{"compound": "Zr₅Ni₃", "space_group": "P4/mmm", "method": "SevenNet-0 (machine-learned potential)", "formation energy [eV per atom]": -0.25}
{"compound": "K₂PbBi₂", "space_group": "C2/m", "method": "r2SCAN+rVV10", "formation energy [eV per atom]": -0.40}
{"compound": "Hf₂V₂C₃N", "space_group": "Pmmm", "method": "DFT-r2SCAN", "formation energy [eV per atom]": -0.89}
{"compound": "Ca₃Os₄Si₄", "space_group": "I-43m", "method": "DFT-r2SCAN", "formation energy [eV per atom]": -0.54}
{"compound": "zinc-blende titanium nitride", "method": "DFT-r2SCAN", "formation energy [eV per atom]": -1.63, "measured": "TiN (NaCl type, Fm-3m): formation enthalpy = -336 kJ/mol (298 K)"}
{"compound": "AgBC4P2N2", "space_group": "Cmm2", "method": "DFT-r2SCAN", "formation energy [eV per atom]": 0.57}
{"compound": "neodymium(III) telluride", "space_group": "Pnma", "method": "r2SCAN+rVV10", "formation energy [eV per atom]": -1.74, "measured": "Nd2Te3 (phase not stated): formation enthalpy = -190 kcal/mol (298 K)"}
{"compound": "Mg₃Co₂Ga₇", "space_group": "C2/c", "method": "DFT-r2SCAN", "formation energy [eV per atom]": -0.20}
{"compound": "CaZnGe", "space_group": "P6₃/mmc", "method": "OFR2", "formation energy [eV per atom]": -0.58}
{"compound": "MnPo", "space_group": "P4/nmm", "method": "r2SCANh", "formation energy [eV per atom]": -0.53}
{"compound": "Rb4CuSb2Cl12", "space_group": "C2/m", "method": "r2SCAN+U+rVV10", "formation energy [eV per atom]": -1.54}
{"compound": "Sr₂HfPt₄Ga₃", "space_group": "P-4m2", "method": "DFT-r2SCAN", "formation energy [eV per atom]": -0.94}
{"compound": "ScRhSb", "space_group": "F-43m", "method": "DFT-r2SCAN", "formation energy [eV per atom]": -1.05}
{"compound": "ordered W₂.₅Mo₀.₅Cr₂", "space_group": "P4/mmm", "method": "DFT-r2SCAN", "formation energy [eV per atom]": 0.14}
{"compound": "InGa₃P₂Sb₂", "space_group": "P3m1", "method": "DFT-PBEsol", "formation energy [eV per atom]": -0.15}
{"compound": "ordered Zr₀.₅Ti₀.₅", "space_group": "P-6m2", "method": "DFT-r2SCAN", "formation energy [eV per atom]": 0.05}
{"compound": "CuAu2AsSe4", "space_group": "I-4", "method": "r2SCAN+rVV10", "formation energy [eV per atom]": 0.01}
{"compound": "Zr₂CSn", "space_group": "R-3m", "method": "MACE-MPA-0 (machine-learned potential)", "formation energy [eV per atom]": -0.80}
{"compound": "Ca₃Ga₂N₄", "space_group": "C2/c", "method": "DFT-r2SCAN", "formation energy [eV per atom]": -0.93}
{"compound": "Mg4HgZnTe6", "space_group": "P3m1", "method": "DFT-PBEsol", "formation energy [eV per atom]": -0.62}
{"compound": "CaLaSe₂", "space_group": "P4/mmm", "method": "SCAN+rVV10", "formation energy [eV per atom]": -2.21}
{"compound": "U2SbTe", "space_group": "R-3m", "method": "r2SCAN+rVV10", "formation energy [eV per atom]": -0.78}
{"compound": "AuRhCuZn", "space_group": "F-43m", "method": "MS2", "formation energy [eV per atom]": -0.18}
{"compound": "Zr₄PtZn", "space_group": "I422", "method": "DFT-r2SCAN", "formation energy [eV per atom]": -0.51}